compound	symmetry	functional	peak thermoelectric power factor for electron doping [μW/(cm K²)]
Cu2CdSiSe2S2	C2, monoclinic	a model fitted to full electron-phonon transport (PBEsol, on bands fitted to HSE06's)	7.4